| Formula | Symmetry | System | Functional | Remark | Result | experimental value |
|---|---|---|---|---|---|---|
| Al6N2P3As | P3m1 | - | BEEF-vdW | - | volume 18 Å³ per atom | - |
| scandium sesquiselenide (Sc<sub>2</sub>Se<sub>3</sub>) | Fddd | Hf dopant on a Sc site (HfSc), Wyckoff site 16g, x = 0.12, y = 0.12, z = 0.04, growth conditions minimizing the defect's E<sub>form</sub> | r2SCAN with HSE06 band edges | further charges may be stable | formation energy with Fermi level in mid gap -0.63 eV | - |
| NiPt<sub>3</sub>Sn intermetallic | Pnma | - | r²SCAN | - | electrons per atom (filled shells, Sn 5p) 2.6; band centre from the Fermi level (filled shells, Sn 5p) -5.17 eV | - |
| TaAs2 | C2/m | - | r²SCAN | - | shear modulus 106 GPa; Young's modulus 255 GPa | - |
| NiCl2·6H2O | C2/m | - | r2SCAN+U+rVV10 | - | Neel temperature 4.1 K; mean field temperature 6.4 K; Curie Weiss temperature -6.4 K; magnon bandwidth 1.7 meV; fastest magnon speed 1.3 km/s; slowest magnon speed 0.37 km/s | Néel temperature = 5.3 K (weighted mean of several measurement methods), Curie-Weiss temperature = -7 K |
| wurtzite BeO | P63mc | -3.6% uniaxial strain along [1-100], other dimensions held | r²SCAN | - | hole mass (harmonic mean over directions) 1.093 m_e; energy relative to the unstrained cell 13.87 meV/atom; uniaxial stress, positive in tension -17.68 GPa | - |
| BaPdPtGa<sub>3</sub> intermetallic | Cmcm | - | r²SCAN | - | field gradient Vzz (Ba) 1.79 ×10²¹ V/m²; field gradient's asymmetry (Ba) 0.13; quadrupole coupling size (Ba) 10.2 MHz; highest NQR line (Ba) 5.13 MHz; field gradient Vzz (Pd) 3.51 ×10²¹ V/m²; field gradient's asymmetry (Pd) 0.98 | - |
| HfZrCo intermetallic | Fmmm | - | r²SCAN | - | nearest neighbours (Hf–Co) 2.69 Å; nearest neighbours (Zr–Co) 2.71 Å | - |
| lanthanum platinum germanide La<sub>2</sub>Pt<sub>3</sub>Ge | Pmm2 | - | r²SCAN | - | unscreened plasma energy of free electrons 3.39 eV; least unscreened plasma energy over polarisations 3.11 eV; lowest plasmon 11.70 eV; plasmonic quality −ε1/ε2 at 633 nm 0.06; sunlight absorbed by an opaque piece 45 %; daylight through a 10 nm film 33 % | - |
| tantalum niobium nitride Ta<sub>2</sub>NbN<sub>3</sub> | Cm | - | r²SCAN | - | density of states within about 0.2 eV of the Fermi level 0.034 states/eV per atom | - |
| indium gallium arsenide In<sub>2</sub>GaAs<sub>3</sub> | I-4m2 | T/K = 300 | r2SCAN+rVV10 | - | lattice thermal conductivity within one 100 nm grain (a) 7.2 W/(m K); lattice thermal conductivity within one 100 nm grain (b) 7.2 W/(m K); lattice thermal conductivity within one 100 nm grain (c) 4.3 W/(m K) | - |
| BaMgAl3 | I-4m2 | - | SevenNet-0 (machine-learned potential) | - | formation energy -0.2 eV per atom | - |
| K3Al2(AsO4)3 | Pna21 | - | HSE | - | computed band gap 5.4 eV | - |
| aluminum orthotantalate (AlTaO<sub>4</sub>) | I4<sub>1</sub>/a | - | r²SCAN | - | distance to the next valence band 0.00 eV | - |
| ordered K<sub>0.25</sub>Li<sub>0.75</sub>BO<sub>2</sub> | R-3 | T/K = 600 | r²SCAN | - | lattice thermal conductivity within one 100 nm grain (a) 1.5 W/(m K); lattice thermal conductivity within one 100 nm grain (b) 1.5 W/(m K); lattice thermal conductivity within one 100 nm grain (c) 1.2 W/(m K) | - |
| beryllium titanium oxide Be<sub>2</sub>TiO<sub>4</sub> | R-3 | - | r²SCAN | - | bulk modulus 156 GPa | - |